Crystal & Space group & System & Functional & Remark & Result \\
\hline
SrSbS$_{2}$F & P-1 & point defect H$_\text{i}$, under the most favorable growth conditions for the defect & r2SCAN+rVV10 with HSE06 band edges & further charges may be stable & defect formation energy of the +1 charge state for E$_{F}$ at the valence band edge -0.26 eV; defect formation energy of the -1 charge state for E$_{F}$ at the valence band edge 3.43 eV \\
As$_{2}$SeS$_{2}$ & P2$_{1}$/c & point defect Se$_\text{S}$, 4e position (0.06, 0.7, 0.6), grown under conditions most conducive to this defect & r2SCAN+rVV10 with HSE06 band edges & - & defect formation energy of the 0 charge state for E$_{F}$ at the valence band edge -0.02 eV \\